Simulation summary

Task: estimate the r²SCAN+rVV10 result for BaSr2Au (Cmcm).
Answer: field gradient Vzz (Ba) -7.02 ×10²¹ V/m², field gradient's asymmetry (Ba) 0.57, quadrupole coupling size (Ba) 40.0 MHz, highest NQR line (Ba) 21.1 MHz, field gradient Vzz (Sr) 1.58 ×10²¹ V/m² and field gradient's asymmetry (Sr) 0.17

Task: estimate the r²SCAN+rVV10 result for InRbI3 (P-1).
Answer: energy above hull 0.0 meV/atom, cohesive energy 2.63 eV/atom, density 4.22 g/cm³ and formation energy with spin-orbit coupling -1.049 eV/atom

Q: What does r²SCAN with HSE06 band edges give for a C-on-O substitution (CO) in CdCsP3O9 (Pnma) (4c lattice site at (0.29, 0.25, 0.32) in reduced coordinates)?
A: The transition level above valence band (+2/0) is 2.31 eV, the transition level below conduction band (+2/0) is 4.11 eV, the transition level above valence band (0/-1) is 2.88 eV, the transition level below conduction band (0/-1) is 3.54 eV, the transition level above valence band (-1/-2) is 5.47 eV and the transition level below conduction band (-1/-2) is 0.95 eV.

Q: What does r²SCAN give for Ga4Pd3MgLa2 (P-4m2)?
A: The mean Bader basin volume (La) is 22.6 Å³, the mean Bader basin volume (Mg) is 6.9 Å³, the mean Bader basin volume (Pd) is 23.8 Å³ and the mean Bader basin volume (Ga) is 19.8 Å³.

Task: estimate the r²SCAN result for Zr2ScSi2 (P4/mbm).
Answer: field gradient Vzz (Sc) 1.23 ×10²¹ V/m², field gradient's asymmetry (Sc) 0.00, quadrupole coupling size (Sc) 6.53 MHz, highest NQR line (Sc) 1.40 MHz, field gradient Vzz (Zr) 4.23 ×10²¹ V/m² and field gradient's asymmetry (Zr) 0.19

Q: What does r²SCAN give for Al2Os2Hf (I4/mmm)?
A: The volume is 15 Å³/atom.

Q: What does GFN1-xTB (tight binding) give for a Sb-on-Nb substitution (SbNb) (site 1 of 2) in Nb3CoS6 (P6322) (1/12 substitution)?
A: The density of states within about 0.4 eV of the Fermi level is 1.037 states/eV per atom.

Q: What does r²SCAN with HSE06 band edges give for the crystalline HfTiN2/a-Al2O3 interface (remark: a learned potential made the glass; doubtful)?
A: The hole barrier is 5.232 eV.

Task: estimate the r²SCAN result for Al4ZnCu5 (P4/mmm).
Answer: unscreened plasma energy of free electrons 6.56 eV, least unscreened plasma energy over polarisations 6.26 eV, lowest plasmon 15.89 eV, plasmonic quality −ε1/ε2 at 633 nm 0.41, sunlight absorbed by an opaque piece 28 % and daylight through a 10 nm film 11 %

Q: What does r²SCAN give for CoCeLi2H8 (P-3m1)?
A: The field gradient Vzz (Li) is 0.033 ×10²¹ V/m², the field gradient's asymmetry (Li) is 0.00, the quadrupole coupling size (Li) is 0.032 MHz, the highest NQR line (Li) is 0.016 MHz, the field gradient Vzz (Co) is 2.14 ×10²¹ V/m² and the field gradient's asymmetry (Co) is 0.00.

Task: estimate the r²SCAN result for CuPtMgSc (F-43m).
Answer: volume 16 Å³/atom

Task: estimate the HSE06 result for Ni2HfSi2 (I4/mmm) (remark: without LO-TO splitting).
Answer: top optical phonon 501 cm-1

Task: estimate the PET-OMAD-S (machine-learned potential) result for V2TiC2N (C2).
Answer: volume 9 Å³/atom

Q: What does r²SCAN give for Hf5Sb3 (Pnma)?
A: The mean Bader charge (Hf) is 1.03 e and the mean Bader charge (Sb) is -1.71 e.

Task: estimate the r²SCAN+rVV10 result for BeCs2Se2 (Cmmm).
Answer: rms displacement along one axis at 298 K (Cs) 0.197 Å, rms displacement along one axis at 298 K (Be) 0.172 Å and rms displacement along one axis at 298 K (Se) 0.194 Å

Task: estimate the HSE06 result for CdMg2CaTe3Se (P1).
Answer: energy relative to the Immm order -3.380 meV/atom

Task: estimate the r²SCAN result for Al3Ho2Si2 (C2/m).
Answer: states at the Fermi level per eV per atom of its element (Ho 5d) 0.43, states at the Fermi level per eV per atom of its element (Al 3p) 0.16 and states at the Fermi level per eV per atom of its element (Si 3p) 0.15

Task: estimate the HSE06 result for Bi2Au2K3Cs (Pm).
Answer: bulk modulus 14 GPa

Q: What does HSE06 give for CdBiS2Br (C2/m)?
A: The calculated least direct gap is 2.58 eV, the calculated band gap with spin-orbit coupling is 2.16 eV and the calculated least direct gap with spin-orbit coupling is 2.16 eV.

Task: estimate the r²SCAN result for BiAg2LaO2Se2 (P4mm) (remark: has imaginary modes).
Answer: most imaginary phonon frequency -15 cm-1, highest phonon frequency 509 cm-1 and highest longitudinal phonon frequency at gamma 499 cm-1

Q: What does PET-MAD-S 1.6 (machine-learned potential) give for SnPb2S2Te (I4/mmm)?
A: The lowest optical phonon at the zone centre (negative if imaginary) is -53.70 cm⁻¹.

Q: What does r²SCAN+rVV10 give for ZnLaCsSe3 (Cmcm)?
A: The distance to the next valence band is 0.00 eV.

Task: estimate the r²SCAN+U result for InFeF6 (R-3) (temperature: 600 K).
Answer: lattice thermal conductivity 2.6 W/(m K), isotopically pure lattice thermal conductivity 2.6 W/(m K), lattice thermal conductivity in 100 nm grains 2.3 W/(m K), lattice thermal diffusivity 0.89 mm²/s, isochoric heat capacity 2.90 MJ/(m³ K) and heat capacity weighted anharmonic linewidth percent of frequency 7.6

Task: estimate the r²SCAN+rVV10 result for InCa3P (C2/m).
Answer: electrons per atom (filled shells, In 5s) 1.5, band centre from the Fermi level (filled shells, In 5s) -5.20 eV, electrons per atom (filled shells, In 5p) 3.2, band centre from the Fermi level (filled shells, In 5p) -1.18 eV, electrons per atom (filled shells, P 3p) 5.0 and band centre from the Fermi level (filled shells, P 3p) -2.18 eV

Q: What does r²SCAN with HSE06 band edges give for Ti3Ga on InGaP2(001) (remark: this method failed its lab check)?
A: The electron barrier is 0.51 eV and the hole barrier is 1.22 eV.

Task: estimate the r²SCAN result for V17ScB36 (P6/mmm).
Answer: net moment 0.0 μB/atom

Q: What does r²SCAN shifted to the HSE06 gap give for RuGaLi4O6 (C2)?
A: The refractive index at 589 nm (perpendicular to the ab plane) is 2.18, the refractive index at 589 nm (at 20° from b) is 2.33 and the refractive index at 589 nm (at 20° from a) is 2.42.

Q: What does r²SCAN+rVV10 give for PbFCl-type lead fluoride iodide?
A: The rms displacement at 298 K (Pb, c) is 0.170 Å, the rms displacement at 298 K (Pb, perpendicular to c) is 0.130 Å, the rms displacement at 298 K (I, c) is 0.158 Å, the rms displacement at 298 K (I, perpendicular to c) is 0.126 Å, the rms displacement at 298 K (F, c) is 0.164 Å and the rms displacement at 298 K (F, perpendicular to c) is 0.131 Å.

Task: estimate the r²SCAN+rVV10 result for Bi2InZr (P4/mmm).
Answer: unscreened plasma energy of free electrons 6.12 eV, least unscreened plasma energy over polarisations 5.32 eV, lowest plasmon 14.51 eV, plasmonic quality −ε1/ε2 at 633 nm 0.42, sunlight absorbed by an opaque piece 35 % and daylight through a 10 nm film 25 %

Q: What does revTPSS give for CoLaGe (P4/nmm) (remark: the magnetic order is undecided)?
A: The largest atomic moment is 0.53 μB, the magnetisation is 0.08 T, the size of the spin polarisation at Fermi level is 14 % and the lead of parallel spins over the best other order is 1 meV per magnetic atom.

Task: estimate the r²SCAN result for TiMn6Al5 (Immm).
Answer: density 4.98 g/cm³

Q: What does r²SCAN+rVV10 give for KEu2I5 (P21/c) (at 300 K)?
A: The frequency below which heat is carried in 100 nm grains (50%) is 20 cm-1 and the frequency below which heat is carried in 100 nm grains (90%) is 66 cm-1.